Computed values

When the Zr-Nb-Fe compound Zr$_3$NbFe$_4$ [P4/mmm, tetragonal] is calculated with DFT-r2SCAN, the EFG V$_{zz}$ (Nb) is -2.44 ×10²¹ V/m², the electric field gradient asymmetry η at the niobium nucleus is 0.41, the Nb quadrupolar coupling constant C$_Q$ (absolute value) is 18.8 MHz and the highest NQR transition frequency for Nb is 3.10 MHz.
When Fm-3m LaSb(100) on P42/mnm ZnSb2O6(100) is calculated with r²SCAN+rVV10 with HSE06 band edges (remark: this method failed a lab check: a barrier's change between two metals on one substrate), the Schottky barrier Φ$_n$ is -0.233 eV and the Schottky barrier Φ$_p$ is 3.05 eV.
We ran DFT (LDA) on substitutional Al on the Nb site in niobium carbide Nb$_2$C [P-3m1, trigonal] (site fraction 1/18) and found that its density of electronic states g(E) within roughly 0.4 eV on either side of the Fermi level is 0.516 states/eV per atom.
When the Zr-Pt-Cu compound Zr$_2$Pt$_9$Cu [P4/mmm, tetragonal] is calculated with DFT-r2SCAN, the color coordinate L* is 83, the CIE a* is -3, the color parameter b* is 2 and the chroma C* is 3.
When BiBr$_2$Cl [C2/m, monoclinic] is calculated with DFT-HSE06, the computed minimum direct band gap is 3.71 eV, the bandgap calculated with spin–orbit coupling (SOC) is 2.68 eV and the computed minimum direct band gap with spin-orbit coupling is 2.77 eV.
We ran DFT-r2SCAN on the Pt-Cu-Sn compound Pt$_9$CuSn$_2$ [P4/mmm, tetragonal] and found that its average Bader charge of Pt is -0.33 e, its average Bader charge of Cu is 0.48 e and its average Bader charge of Sn is 1.25 e.
We ran DFT-HSE06 on Ga on Si's site next to N on C's site in 4H-SiC [P63mc] and found that its E$_{bind}$ (p-type limit, E$_F$ = E$_v$, > 0 is attractive) is 0.73 eV, its E$_{bind}$ (E$_F$ = E$_v$ + E$_g$/2, > 0 is attractive) is 0.96 eV, its E$_{bind}$ (n-type limit, E$_F$ = E$_c$, > 0 is attractive) is 0.96 eV and its E$_{bind}$ (neutral defects, > 0 is attractive) is 3.87 eV.
When Pd3Be [Cmcm] is calculated with DFT-r2SCAN, the elastic stiffness C44 is 21.7 GPa, the elastic stiffness C55 is 69.6 GPa and the elastic stiffness C66 is 62.2 GPa.
When the (1 1 0) surface of Zr-Mn-Zn compound Zr$_3$Mn$_2$Zn [P4/mmm, tetragonal] (t$_{film}$ = 9.0 Å) is calculated with SevenNet-l3i5 (machine-learned potential), the surface formation energy is 1.29 J/m².
We ran DFT-HSE06 on the radium tin oxide RaSnO$_3$ [P6$_3$/mmc, hexagonal] and found that its computed minimum direct band gap is 3.33 eV.
We ran DFT-r2SCAN on the calcium niobium oxide CaNb$_2$O$_6$ [C2/m, monoclinic] and found that its average Bader charge of Ca is 1.67 e, its average Bader charge of Nb is 2.82 e and its average Bader charge of O is -1.22 e.
When holes in ZnSnSbAs [R3m] is calculated with r²SCAN + SOC (remark: The undoped crystal's own electrons and holes change the coefficient by 10 μV/K or more up to 10¹⁹ per cm³ at 300 K, up to 10²⁰ at 600 K and up to 10²⁰ at 900 K, and the second set's often at heavier doping and lower temperature too. Those values, of which some even have their sign reversed, hang on the overlap, and on giving electrons and holes the same relaxation time. r2SCAN can close a real gap. HSE06 gives these bands a gap of 0.24 eV), the peak relaxation-time-normalized power factor at 300 K is 4.8 ×10¹⁰ W/(m K² s), the peak relaxation-time-normalized power factor at 600 K is 17 ×10¹⁰ W/(m K² s) and the peak relaxation-time-normalized power factor at 900 K is 30 ×10¹⁰ W/(m K² s).